Computed values

DFT-r2SCAN gives Al2 Ga4 Sn1 in P-1 a Ga-4s N(EF) per eV per Ga atom of 0.089, a Ga-4p N(EF) per eV per Ga atom of 0.26, an Al-3p N(EF) per eV per Al atom of 0.21, a Sn-5s N(EF) per eV per Sn atom of 0.091 and a Sn-5p N(EF) per eV per Sn atom of 0.38.
r²SCAN+U shifted to the HSE06 gap gives Fe2 O5 Sr2 in Pbam an a-axis refractive index at 589 nm of 2.15, an index of refraction for b-polarized light (589 nm) of 2.17 and a refractive index for 589 nm light polarised parallel to the c-axis of 2.23.
DFT-HSE06 gives Al incorporated on the Zn sublattice paired with Hf incorporated on the In sublattice in Ga1 In1 O4 Zn1 in P2/m (compositionally ordered alloy) a complex binding energy (positive if bound) for p-type limit, EF = Ev of -0.19 eV, a complex binding energy (positive if bound) for EF = Ev + Eg/2 of -0.19 eV, a complex binding energy (positive if bound) for n-type limit, EF = Ec of -0.19 eV and a complex binding energy (positive if bound) for neutral pair from neutral constituents of -0.19 eV.
DFT-r2SCAN gives Dy8Rh5C12 in C2/m a Dy-5d N(EF) per eV per Dy atom of 0.23, a Rh-4d N(EF) per eV per Rh atom of 0.24 and a C-2p N(EF) per eV per C atom of 0.11.
r²SCAN+rVV10 shifted to the HSE06 gap predicts that Mn1 Te3 Ti1 Tl1 in P21/m has a calculated E_onset − Eg of 0.13 eV, a direct optical absorption onset E_onset at 10 μm⁻¹ of 1.46 eV, a direct optical absorption coefficient α at λ = 589 nm of 22 per μm and a limiting efficiency of a 0.5-micrometre-thick solar cell based on the direct absorption spectrum of 29.8 %.
r²SCAN+rVV10 predicts that S6 Ta3 Te2 W1 in Imm2 has a Ta-5d N(EF) per eV per Ta atom of 1.17, a W-5d N(EF) per eV per W atom of 0.70, a Te-5s N(EF) per eV per Te atom of 0.012, a Te-5p N(EF) per eV per Te atom of 0.40 and a S-3p N(EF) per eV per S atom of 0.15.
DFT-HSE06 gives Sr incorporated on the Sc sublattice (site 1 of 2) in cubic Sc2O3 in Ia-3 (substituted fraction x = 1/16) a substitutional energy of 6.41 eV.
DFT-HSE06 predicts that the Cu3 N1(210) surface in Pm-3m (Cu-terminated, with Cu2N beneath, from the bulk band edges) has a surface ionisation energy of 5.28 eV.
r²SCAN+U shifted to the HSE06 gap predicts that Fe1 Mo1 O8 Sr4 in C2/m has a refractive index at 589 nm in a direction 3° from the b axis of 2.24, a principal refractive index at 589 nm (45° from a) of 2.28 and a 589 nm refractive index for polarization 44° off the c-axis of 2.59.
DFT-r2SCAN predicts that Li14 Mn2 S9 in P-3 has an average manganese spin moment with its induced spin polarisation included of 5 μB.
r²SCAN+U gives Cu1 O7 P2 Zn1 in P-1 a mean-field transition temperature TMF of 23 K, a θCW of -23 K, a magnon energy bandwidth of 12 meV, a largest spin-wave velocity of 8.5 km s⁻¹ and a lowest spin-wave speed c_min of 0.07 km s⁻¹.
DFT-r2SCAN gives Cu1 P1 Ta2 in P21/m an average Bader volume of Ta of 14.4 Å3, an average Bader volume of Cu of 12.9 Å3 and an average Bader volume of P of 16.2 Å3.
PET-OMat-S (machine-learned potential) gives a neutral Pt antisite on the Mo site in Mo2 Pt1 Rh1 in P4/mmm (relative to the pure elements, supercell of 32 atoms) an energy of formation of 0.16 eV.
r²SCAN+rVV10 gives As1 Br1 S1 in P21/c a hole eff. mass (19° from [101]) of 1.3 m_e, a hole eff. mass (6° from [10−1]) of 3.6 m_e and a hole mass along the b-axis of 4.6 m_e.
r²SCAN+rVV10 shifted to the HSE06 gap gives K1 Li1 S4 W1 in P21/m a long-wavelength limit of the optical refractive index n∞ of 2.29, an electronic dielectric constant of 5.26, an optical constant n at 589 nm of 2.50, a birefringence Δn at long wavelengths of 0.084, a refractive-index anisotropy at 589 nm of 0.130 and a direct optical absorption onset E_onset at 1 μm⁻¹ of 2.83 eV.
r²SCAN+rVV10 with HSE06 band edges gives Fdd2 Ba3P4(010) on Pna21 MgSiN2(100) a valence band step from MgSiN2 to Ba3P4 of 1.86 eV and a conduction band step from MgSiN2 to Ba3P4 of -2.66 eV.
DFT-r2SCAN predicts that Ga1 Ir2 Ni5 Si2 in P4/mbm has a net spin moment μS from a spin-orbit calculation of 0.45 μB per formula unit.
mTASK predicts that K2 Na1 O8 Ta1 in I-42m has a reciprocal of the direction-averaged inverse hole effective mass of 4.470 m_e.
PET-OMAD-S+D3(BJ) (machine-learned potential) gives C6H10N22O4 in P-1 (P = 1.5 GPa) a lowest zone-center optical phonon frequency (negative if imaginary) of 47.37 cm^-1.
DFT-r2SCAN predicts that the (100) surface of La3Ni4Al2 in C2/m (ending in Ni over La) has a work function of 2.92 eV.
DFT-r2SCAN gives Hf1 Ni9 Sn2 in P4/mmm a Hf-5d N(EF) per eV per Hf atom of 0.073, a Ni-3d N(EF) per eV per Ni atom of 0.38, a Sn-5s N(EF) per eV per Sn atom of 0.026 and a Sn-5p N(EF) per eV per Sn atom of 0.15.
DFT-HSE06 predicts that Be2 C3 Si2 in P42/nmc has a calculated smallest direct band-gap energy Eg,dir of 1.75 eV.
DFT-PBEsol gives Lu1 Mo2 Si2 in I4/mmm a lowest zone-center optical phonon frequency (negative if imaginary) of -116.4 cm^-1.
DFT-r2SCAN predicts that Co1 Mo1 Nb1 Ru1 in F-43m (uniaxial strain ε = +1.2% along [111]) has an average DOS within approximately ±0.2 eV of the Fermi level of 0.892 states/eV per atom, a mean Fermi velocity ⟨vF⟩ of 3.214 10⁵ m/s, a near-EF spin polarization of 4.70 % and a highest spin moment of any atom of 1.956 μB.